{"compound": "CaPb4S5", "space_group": "Immm", "method": "HSE06", "volume of the conventional unit cell (20 atoms) [Å³]": 519.6}
{"compound": "orthorhombic GaAl2P2As", "space_group": "Imm2, No. 44", "method": "MACE-MPA-0 (machine-learned potential)", "volume of the conventional unit cell [Å³]": 259.6, "number of atoms in the cell": 12}
{"compound": "tetragonal AgInCu2Au2", "space_group": "I4mm, No. 107", "method": "MACE-MPA-0 (machine-learned potential)", "volume of the conventional unit cell (Z = 2) [Å³]": 215.5}
{"compound": "andalusite (Al2SiO5)", "method": "PBEsol", "volume of the conventional unit cell (Z = 4) [Å³]": 344.5, "volume per atom [Å³]": 10.77}
{"compound": "orthorhombic Ni6CoPd", "space_group": "Pmm2, No. 25", "method": "MACE-MPA-0 (machine-learned potential)", "volume of the conventional unit cell (Z = 1) [Å³]": 92.35}
{"compound": "ZnO", "space_group": "P42/mnm", "method": "MACE-MPA-0+D3(BJ) (machine-learned potential)", "volume of the conventional unit cell [Å³]": 101.8, "number of formula units Z": 4}
{"compound": "wurtzite SiGe", "space_group": "P6_3mc, No. 186", "method": "Tersoff (force field)", "volume of the conventional unit cell (4 atoms) [Å³]": 85.09}
{"compound": "BaScZn", "space_group": "P4/mmm", "method": "LDA", "volume of the conventional unit cell [Å³]": 159.6, "number of atoms in the cell": 6}
{"compound": "monoclinic PdAu5Ag4", "space_group": "P2/m, No. 10", "method": "PBEsol", "volume of the conventional unit cell (10 atoms) [Å³]": 165.3}
{"compound": "orthorhombic TiZrHf2Si2", "space_group": "Fmm2, No. 42", "method": "HSE06", "volume of the conventional unit cell [Å³]": 433.2, "number of atoms in the cell": 24}
{"compound": "orthorhombic SnThH", "space_group": "Cmcm, No. 63", "method": "r2SCAN", "volume of the conventional unit cell (12 atoms) [Å³]": 239.8, "volume per atom [Å³]": 19.98}
{"compound": "monoclinic Mo5TaN6", "space_group": "C2/m, No. 12", "method": "PBEsol", "volume of the conventional unit cell (24 atoms) [Å³]": 238.6, "volume per atom [Å³]": 9.943}
{"compound": "rhombohedral Bi4Ga4CdS", "space_group": "R3m, No. 160", "method": "r2SCAN", "volume of the conventional unit cell (hexagonal axes) [Å³]": 922.3, "number of formula units Z": 3, "volume per atom [Å³]": 30.74}
{"compound": "orthorhombic Rh6CrV", "space_group": "Pmmn, No. 59", "method": "r2SCAN", "volume of the conventional unit cell (16 atoms) [Å³]": 215.5, "volume per atom [Å³]": 13.47}
{"compound": "cubic Zn3Ta", "space_group": "Pm-3m, No. 221", "method": "LDA", "volume of the conventional unit cell (4 atoms) [Å³]": 55.01, "volume per atom [Å³]": 13.75}
{"compound": "monoclinic V4NiPt2Co", "space_group": "Pm, No. 6", "method": "PBE", "volume of the conventional unit cell (Z = 1) [Å³]": 106.5}
{"compound": "rhombohedral AlGaAsSb", "space_group": "R3m, No. 160", "method": "r2SCAN", "volume of the conventional unit cell (hexagonal axes, 24 atoms) [Å³]": 622.7}
{"compound": "tetragonal PdVTi2", "space_group": "P4_2/mmc, No. 131", "method": "HSE06", "volume of the conventional unit cell [Å³]": 120.2, "number of formula units Z": 2}
{"compound": "BaMg2Sb2", "space_group": "Fddd", "method": "PBEsol", "volume of the conventional unit cell (Z = 8) [Å³]": 1300}
{"compound": "orthorhombic V2O5", "space_group": "Cmm2, No. 35", "method": "r2SCAN", "volume of the conventional unit cell (Z = 2) [Å³]": 175.3}
{"compound": "cubic YLu3O6", "space_group": "Ia-3, No. 206", "method": "r2SCAN", "volume of the conventional unit cell (Z = 8) [Å³]": 1131}
{"compound": "monoclinic Sn2CaSr5Se4S4", "space_group": "Cm, No. 8", "method": "r2SCAN+rVV10", "volume of the conventional unit cell (32 atoms) [Å³]": 890.2}
{"compound": "ZnTl2SnAs4", "space_group": "I-42m", "method": "MACE-MPA-0 (machine-learned potential)", "volume of the conventional unit cell (Z = 2) [Å³]": 459.4}
{"compound": "trigonal Mn3VGe2C2", "space_group": "P3m1, No. 156", "method": "BEEF-vdW", "volume of the conventional unit cell [Å³]": 91.48, "number of atoms in the cell": 8, "volume per atom [Å³]": 11.44}